Simulation summary

Ag5CsTe3 (P4_2/mnm), based on the r²SCAN-rVV10 crystal structure
functional: HSE06 with spin-orbit coupling
calculated bandgap: 0.4 eV

Au2SrO4 (I4_1/a)
functional: r2SCAN
heat capacity per unit mass at room temperature: 0.256 J/(g K)

VNbCu2O6 (R3)
functional: rev-vdW-DF2
conduction-band effective mass: 2.07 m_0

La replacing Si at the interface between Si(001) and SiO2, dimer interface model, 0.42×10¹⁴ atoms/cm²
functional: r2SCAN
remark: an idealized interface; this method failed its lab check
interface segregation energy E_seg with respect to bulk Si: -3.03 eV

Sn2Au (Pnnm), +3% equibiaxial strain in (010)
functional: HSE06
remark: without LO-TO splitting
highest optical phonon frequency at Γ: 155 cm⁻¹

Al2Ir2Co2FeTi (P-4m2)
functional: r2SCAN
stiffness coefficient c11: 378 GPa
stiffness coefficient c12: 92.3 GPa
stiffness coefficient c13: 164 GPa
stiffness coefficient c33: 302 GPa
stiffness coefficient c44: 137 GPa
stiffness coefficient c66: 68.6 GPa

Hf2Y2O5Se2 (I4/mmm), Hf-on-Y antisite
functional: r2SCAN with HSE06 band edges
remark: further charges may be stable
number of singly occupied orbitals in the +1 charge state: 0.00
number of singly occupied orbitals in the 0 charge state: 1

C6H20N2O9Pt (P-1)
functional: r2SCAN+rVV10
nearest-neighbour H–O distance: 0.97 Å
nearest-neighbour N–H distance: 1.02 Å
nearest-neighbour H–C distance: 1.09 Å
nearest-neighbour C–O distance: 1.24 Å
minimum C–C interatomic distance: 1.51 Å
nearest-neighbour Pt–O distance: 1.99 Å

Zr2NiS4 (Fd-3m)
functional: r2SCAN
real part of the dielectric function at 633 nm: -1.1
ε″(633 nm): 7.4

C4H10N4O2 (C2/c)
functional: HSE06
calculated smallest direct gap: 4.69 eV
calculated Eg (with SOC): 4.68 eV

SrFe2F6 (C2/m)
functional: r2SCAN+U
hole effective mass along the b axis: 48 m_0

PtSr2O3 (Immm)
functional: r2SCAN
Psp: 0.0 μC cm⁻²